Computed values

r²SCAN+rVV10 with HSE06 band edges predicts that Se on Ge's site in Ba2GeTe2Se2 in P21/m (remark: further charges may be stable) has an ε(2+/0) − E$_{v}$ of 0.04 eV and an E$_{c}$ − ε(2+/0) of 1.51 eV.

PBE0 predicts that Be at the Ga position neighboring Si at the Ga position in beta-Ga$_{2}$O$_{3}$ in C2/m, #12 has an ε(+/0) − E$_{v}$ of 1.21 eV.

r²SCAN with HSE06 band edges predicts that Li at the Cd position in orthorhombic Cd$_{2}$ZnO$_{3}$ in Imm2, #44 (remark: further charges may be stable) has an ε(0/−) − E$_{v}$ of 0.20 eV and an E$_{c}$ − ε(0/−) of 1.06 eV.

r²SCAN+rVV10 with HSE06 band edges predicts that a Se-site vacancy in monoclinic SiSe$_{2}$ in P2$_{1}$/c, #14 (at (0.16, 0.03, 0.2) on a 4e lattice site) (remark: further charges may be stable) has an ε(2+/0) − E$_{v}$ of 0.24 eV and an E$_{c}$ − ε(2+/0) of 2.85 eV.

r²SCAN+rVV10 with HSE06 band edges gives W vacancy in WMoS4 in Amm2 (remark: further charges may be stable) an ε(0/−) − E$_{v}$ of 0.40 eV, an E$_{c}$ − ε(0/−) of 1.13 eV, an ε(−/2−) − E$_{v}$ of 0.79 eV, an E$_{c}$ − ε(−/2−) of 0.74 eV, an ε(2−/3−) − E$_{v}$ of 1.30 eV and an E$_{c}$ − ε(2−/3−) of 0.23 eV.

r²SCAN with HSE06 band edges predicts that Li at the Mg position in alpha-Mg$_{2}$V$_{2}$O$_{7}$ in P2$_{1}$/c, #14 (at (0.31, 0.11, 0.18) on a 4e lattice site) has an ε(0/−) − E$_{v}$ of 1.16 eV and an E$_{c}$ − ε(0/−) of 3.63 eV.

r²SCAN with HSE06 band edges predicts that Co at the Zn position in monoclinic Zn$_{3}$(AsO$_{4}$)$_{2}$ in P2$_{1}$/c, #14 (Wyckoff site 2a, x = 0, y = 0, z = 0) (remark: further charges may be stable) has an ε(+/0) − E$_{v}$ of 1.66 eV and an E$_{c}$ − ε(+/0) of 2.72 eV.

DFT (r2SCAN) gives La at the Zr position neighboring Mg at the Hf position in ordered Hf$_{0.5}$Zr$_{0.5}$O$_{2}$ in Pc, #7 (ordered arrangement of the alloy atoms) (remark: the host may rearrange around La_Zr–Mg_Hf(-1)) an ε(−/3−) − E$_{v}$ of 0.84 eV.

hybrid DFT (HSE06) gives Sn at the In position in monoclinic BaIn$_{2}$O$_{4}$ in P2$_{1}$/m, #11 (at (0.84, 0.25, 0.89) on a 2e lattice site) an ε(+/0) − E$_{v}$ of 3.67 eV and an E$_{c}$ − ε(+/0) of 0.03 eV.

hybrid DFT (HSE06) gives Sb at the Sn position in monoclinic Ca$_{2}$PtSnO$_{6}$ in P2$_{1}$/c, #14 an ε(+/0) − E$_{v}$ of 2.30 eV and an E$_{c}$ − ε(+/0) of 0.45 eV.

hybrid DFT (HSE06) predicts that N at the O position in orthorhombic Y$_{3}$ScO$_{6}$ in Cmc2$_{1}$, #36 (Wyckoff site 4a, x = 0, y = 0.48, z = 0.83) has an ε(0/−) − E$_{v}$ of 2.06 eV and an E$_{c}$ − ε(0/−) of 3.34 eV.

r²SCAN with HSE06 band edges gives a B-site vacancy in monoclinic Sr$_{3}$B$_{6}$O$_{11}$F$_{2}$ in P2$_{1}$, #4 (Wyckoff site 2a, x = 0.1, y = 0.86, z = 0.94) an ε(2+/+) − E$_{v}$ of 0.92 eV, an E$_{c}$ − ε(2+/+) of 6.32 eV, an ε(+/0) − E$_{v}$ of 2.11 eV, an E$_{c}$ − ε(+/0) of 5.13 eV, an ε(2−/3−) − E$_{v}$ of 2.95 eV and an E$_{c}$ − ε(2−/3−) of 4.29 eV.

hybrid DFT (HSE06) predicts that F at the O position in monoclinic BaZn$_{2}$(AsO$_{4}$)$_{2}$ in P2$_{1}$/c, #14 (at (0.44, 0.64, 0.62) on a 4e lattice site) has an ε(+/−) − E$_{v}$ of 3.37 eV and an E$_{c}$ − ε(+/−) of 1.83 eV.

hybrid DFT (HSE06) gives H at an interstitial site in kesterite AgCuZnSnSe$_{4}$ an ε(+/0) − E$_{v}$ of 0.79 eV and an E$_{c}$ − ε(+/0) of 0.00 eV.

r²SCAN+rVV10 with HSE06 band edges predicts that a Li-site vacancy in triclinic C$_{20}$H$_{44}$Li$_{2}$N$_{4}$ in P$\bar{1}$, #2 has an ε(0/−) − E$_{v}$ of 1.63 eV and an E$_{c}$ − ε(0/−) of 2.70 eV.

hybrid DFT (HSE06) gives H at an interstitial site in triclinic Ag$_{6}$Mo$_{10}$O$_{33}$ in P$\bar{1}$, #2 (remark: further charges may be stable) an ε(+/0) − E$_{v}$ of 2.01 eV and an E$_{c}$ − ε(+/0) of 1.11 eV.

hybrid DFT (HSE06) predicts that Mg on Dy's site in Dy(IO3)3 in P21/c (remark: further charges may be stable; 4f levels left out) has an ε(0/−) − E$_{v}$ of 0.85 eV and an E$_{c}$ − ε(0/−) of 4.05 eV.

hybrid DFT (HSE06) predicts that Al at the Sn position in rutile SnO$_{2}$ in P4$_{2}$/mnm, #136 has an ε(2+/+) − E$_{v}$ of 0.23 eV, an E$_{c}$ − ε(2+/+) of 2.61 eV, an ε(+/0) − E$_{v}$ of 0.57 eV, an E$_{c}$ − ε(+/0) of 2.27 eV, an ε(0/−) − E$_{v}$ of 0.71 eV and an E$_{c}$ − ε(0/−) of 2.13 eV.

r²SCAN+rVV10 with HSE06 band edges gives a Te antisite on the Bi site in rhombohedral BiSb$_{3}$Te$_{6}$ in R$\bar{3}$m, #166 an ε(+/0) − E$_{v}$ of 0.41 eV and an E$_{c}$ − ε(+/0) of 0.12 eV.

hybrid DFT (HSE06) gives Li on Cd's site in CsRb2CdH5 in I4/mcm an ε(+/−) − E$_{v}$ of 1.60 eV and an E$_{c}$ − ε(+/−) of 2.19 eV.

r²SCAN+rVV10 with HSE06 band edges gives O at the As position in monoclinic Cd$_{2}$Sn$_{2}$AsP$_{3}$ in C2, #5 (remark: further charges may be stable) an ε(+/−) − E$_{v}$ of 0.76 eV and an E$_{c}$ − ε(+/−) of 0.21 eV.

DD-RSH-CAM gives H at an interstitial site in triclinic CaSi$_{2}$O$_{5}$ an ε(+/−) − E$_{v}$ of 5.98 eV and an E$_{c}$ − ε(+/−) of 2.99 eV.

hybrid DFT (HSE06) predicts that F on Se's site in K3NbSe4 in Pnma (site 8d at 0.17 0.57 0.95) (remark: further charges may be stable) has an ε(+/0) − E$_{v}$ of 1.92 eV and an E$_{c}$ − ε(+/0) of 0.74 eV.

r²SCAN with HSE06 band edges gives F at the S position in monoclinic Ag$_{2}$MgSiSe$_{3}$S in Cm, #8 an ε(+/−) − E$_{v}$ of 1.19 eV and an E$_{c}$ − ε(+/−) of 0.72 eV.

hybrid DFT (HSE06) predicts that N at the O position in double perovskite Ba$_{2}$MgWO$_{6}$ has an ε(0/−) − E$_{v}$ of 1.57 eV and an E$_{c}$ − ε(0/−) of 2.75 eV.

DD-RSH-CAM predicts that N at the Te position in tetragonal Sr$_{2}$TeF$_{2}$ in I4/mmm, #139 has an ε(2+/+) − E$_{v}$ of 0.42 eV, an E$_{c}$ − ε(2+/+) of 3.47 eV, an ε(+/−) − E$_{v}$ of 2.50 eV and an E$_{c}$ − ε(+/−) of 1.39 eV.

r²SCAN with HSE06 band edges gives Mg at the Pr position in aragonite-type PrBO$_{3}$ (remark: 4f levels left out) an ε(+/0) − E$_{v}$ of 0.79 eV, an E$_{c}$ − ε(+/0) of 5.55 eV, an ε(0/−) − E$_{v}$ of 0.96 eV and an E$_{c}$ − ε(0/−) of 5.38 eV.

hybrid DFT (HSE06) gives N at the O position in orthorhombic BaZn$_{2}$Si$_{2}$O$_{7}$ in Cmcm, #63 (Wyckoff site 8g, x = 0.19, y = 0.97, z = 0.25) an ε(+/0) − E$_{v}$ of 0.39 eV, an E$_{c}$ − ε(+/0) of 4.88 eV, an ε(0/−) − E$_{v}$ of 2.38 eV and an E$_{c}$ − ε(0/−) of 2.89 eV.

hybrid DFT (HSE06) predicts that Br at the S position in tetragonal Nd$_{10}$S$_{19}$ in P4$_{2}$/n, #86 (Wyckoff site 2a, x = 0.25, y = 0.25, z = 0.25) (remark: 4f levels left out) has an ε(+/0) − E$_{v}$ of 1.17 eV and an E$_{c}$ − ε(+/0) of 0.02 eV.

r²SCAN with HSE06 band edges predicts that N at the S position in orthorhombic CdBeS$_{2}$ in Pna2$_{1}$, #33 (Wyckoff site 4a, x = 0.05, y = 0.6, z = 0.66) has an ε(+/0) − E$_{v}$ of 0.55 eV, an E$_{c}$ − ε(+/0) of 3.05 eV, an ε(0/−) − E$_{v}$ of 0.70 eV and an E$_{c}$ − ε(0/−) of 2.90 eV.

hybrid DFT (HSE06) predicts that F at the O position in monoclinic AlNbO$_{4}$ in C2/m, #12 (4i Wyckoff site with reduced coordinates (0.37, 0, 0.81)) (remark: further charges may be stable) has an ε(+/0) − E$_{v}$ of 3.97 eV and an E$_{c}$ − ε(+/0) of 0.70 eV.

hybrid DFT (HSE06) predicts that interstitial H in Be2GeSiP4 in I-4 has an ε(+/−) − E$_{v}$ of 1.26 eV and an E$_{c}$ − ε(+/−) of 0.32 eV.